Computed values

crystal & space group & functional & volume of the unit cell (6 atoms) [Å³] & volume per atom [Å³] \\
\hline
tetragonal ZrSiSe & P4/nmm & PET-OMAD-S (machine-learned potential) & 107.7 & 17.95 \\